According to PET-OMat-S (machine-learned potential), C54 titanium digermanide has a unit cell volume (Z = 8) of 388.6 Å³.
According to PET-MAD-S 1.6 (machine-learned potential), rhombohedral AuPd [R-3m, no. 166] has a unit-cell volume (hexagonal axes) of 97.79 Å³ and a number of atoms in the cell of 6.
According to DFT-PBEsol, monoclinic MgO$_2$Zn [Cm, no. 8] has a volume of the unit cell (16 atoms) of 189.6 Å³.
At the DFT-HSE06 level, tetragonal MoNbO$_4$ [P-42$_1$m, no. 113] shows a unit cell volume of 140.8 Å³ and a number of formula units Z of 2.
At the MACE-MPA-0 (machine-learned potential) level, rhombohedral AlInO$_3$ [R3c, no. 161] shows a volume of the unit cell (hexagonal axes, 30 atoms) of 316.6 Å³.
According to BLYP, cubic HfIrMgZn [F-43m, no. 216] has a unit-cell volume of 274.6 Å³ and a number of atoms in the cell of 16.
At the DFT-r2SCAN level, InAl4N2As3 [R3m] shows a conventional cell volume (hexagonal axes) of 553.1 Å³ and a number of atoms in the cell of 30.
According to DFT-PBEsol, Ag4Cu2Ni3 [Cm] has a volume of the conventional unit cell of 240.6 Å³, a number of formula units Z of 2 and a volume per atom of 13.37 Å³.
At the r2SCAN+rVV10 level, tetragonal Hg$_2$InLiTe$_4$ [I-4, no. 82] shows a volume of the conventional unit cell of 536.8 Å³, a number of atoms in the cell of 16 and a volume per atom of 33.55 Å³.
According to r2SCAN+rVV10, orthorhombic Cu$_2$FPS$_4$Sn [P2$_1$2$_1$2$_1$, no. 19] has a volume of the unit cell (36 atoms) of 673.9 Å³.
At the DFT-HSE06 level, β-GaS [P63/mmc] shows a cell volume (8 atoms) of 191.8 Å³ and a volume per atom of 23.97 Å³.
According to DFT-r2SCAN, alpha-zirconium tungstate has a cell volume V of 781.0 Å³ and a number of formula units Z of 4.